Calculated properties

According to DFT-LDA, a dilute solid solution of magnesium in Hf3ZrN in Cm has a solution energy of Mg on the Zr site of 0.52 eV, a solution energy of Mg on the Zr site at saturation of 0.53 eV and a volume change per Mg atom substituting for Zr of -1.2 Å^3.